Computed values

DFT (r2SCAN) predicts that Be3Li2KP3 (P6_3/mmc) has a cell volume V (18 atoms) of 315.0 Å³.